{"compound": "magnesium metastannate (MgSnO₃)", "space_group": "R32", "method": "PBE+D3(BJ)", "remark": "doubtful: it includes the strain energy of another functional's geometry", "formation energy [eV per atom]": -2.0}
{"compound": "RbAlF4", "space_group": "Pmmn", "method": "HSE06", "calculated least direct gap [eV]": 9.62}
{"compound": "TlC19F5", "space_group": "P3", "method": "r2SCAN+rVV10", "density [g/cm³]": 3.24, "energy above competing phases [meV/atom]": 29, "cohesive energy [eV/atom]": 6.66}
{"compound": "Rb2UO4", "space_group": "I4/mmm", "method": "r2SCAN+rVV10", "formation energy [eV per atom]": -2.9, "expt.": "formation enthalpy = -1922.7 kJ/mol (298.15 K, solution calorimetry)"}